First-principles data

We ran DFT-r2SCAN on Hf13Zr4C8 in P3m1 and found that its unit cell volume (Z = 1) is 415.5 Å³. We ran DFT-r2SCAN on InWO4Cl in C2/m and found that its unit cell volume is 540.7 Å³ and its number of formula units Z is 4. We ran DFT-PBEsol on HfZr2NbSe8 in Pmm2 and found that its unit cell volume is 270.9 Å³ and its number of atoms in the cell is 12. We ran WC on YHf2B6 in P6/mmm and found that its unit cell volume is 93.66 Å³, its number of atoms in the cell is 9 and its volume per atom is 10.41 Å³. When WMo2Cr in Imm2 is calculated with DFT-r2SCAN, the unit cell volume (8 atoms) is 117.5 Å³. When Cs2InBiI6 in Fm-3m is calculated with DFT (LDA), the unit cell volume (Z = 4) is 1798 Å³ and the volume per atom is 44.96 Å³. We ran DFT-HSE06 on brownmillerite Sr2Co2O5 in Ima2 and found that its unit cell volume (36 atoms) is 479.9 Å³ and its volume per atom is 13.33 Å³. When PbZnSSe in R3m is calculated with DFT-HSE06, the unit cell volume (hexagonal axes, Z = 9) is 1015 Å³. When Sc6Ni7Tl8Ga8 in Fm-3m is calculated with DFT-PBE, the unit cell volume is 2109 Å³ and the number of atoms in the cell is 116. We ran DFT-PBE on trigonal Te in P3121 and found that its unit cell volume is 105.3 Å³, its number of atoms in the cell is 3 and its volume per atom is 35.10 Å³. We ran EAM (force field) on Ti4Co7Ni in P2/m and found that its unit cell volume is 156.9 Å³ and its number of formula units Z is 1. When HfNbGe2O8 in I-4m2 is calculated with DFT-PBE, the unit cell volume is 285.0 Å³, the number of formula units Z is 2 and the volume per atom is 11.87 Å³. When InAl3N2As2 in P3m1 is calculated with DFT (LDA), the unit cell volume is 135.6 Å³ and the number of atoms in the cell is 8. We ran MS-B86bl on RuIr3 in Pm-3m and found that its unit cell volume is 55.26 Å³ and its number of formula units Z is 1. When TiTa4B10 in P6/mmm is calculated with DFT-r2SCAN, the unit cell volume (15 atoms) is 134.8 Å³ and the volume per atom is 8.990 Å³. We ran r2SCAN+rVV10 on PbTmInBr6 in P-31c and found that its unit cell volume (Z = 2) is 649.3 Å³. When InGa3O6 in Cm is calculated with GFN1-xTB (tight binding), the unit cell volume is 237.1 Å³ and the number of formula units Z is 2. When Cu4Si2Te3Se3 in P1 is calculated with DFT-PBEsol, the unit cell volume is 273.6 Å³ and the number of formula units Z is 1. We ran DFT-HSE06 on PbCu2O2 in I41/amd and found that its unit cell volume is 303.3 Å³, its number of atoms in the cell is 20 and its volume per atom is 15.16 Å³. When Fe3Ni13 in P-6m2 is calculated with DFT-r2SCAN, the unit cell volume (16 atoms) is 172.2 Å³. We ran SevenNet-0 (machine-learned potential) on TaRuNiCu in P-1 (remark: doubtful: it relaxed to a cell whose proportions differ from the given one's by over 8%) and found that its unit cell volume (4 atoms) is 55.22 Å³. We ran DFT-r2SCAN on Cs2PdF5 in P4/mmm and found that its unit cell volume is 176.1 Å³, its number of formula units Z is 1 and its volume per atom is 22.01 Å³. We ran DFT-r2SCAN on Mn2CoB2 in Cmmm and found that its unit cell volume is 91.90 Å³ and its number of formula units Z is 2. When tetragonal SrC2 is calculated with BEEF-vdW, the unit cell volume (6 atoms) is 117.8 Å³ and the volume per atom is 19.64 Å³.